We ran PBEsol on CaAlSi (I4_1md, #109) and found that its London magnetic penetration depth of the defect-free crystal is 73 nm, its coherence length ξ of the defect-free superconductor is 49 nm, its relative width of the superconducting gap distribution on the Fermi surface is 35 % and its λ⟨ω²⟩ is 255 meV². We ran PBEsol on hexagonal ZrRuAs and found that its London magnetic penetration depth of the defect-free crystal is 102 nm, its coherence length ξ of the defect-free superconductor is 8 nm and its relative width of the superconducting gap distribution on the Fermi surface is 29 %.